1. trigonal Ti2YN3 [P-3m1, no. 164]: HSE06 bulk modulus 251 GPa